Al4Nb3O13F (space group P3)
functional: G0W0 from r2SCAN
calculated difference between the direct and fundamental G0W0 band gaps without excitonic effects: 0.10 eV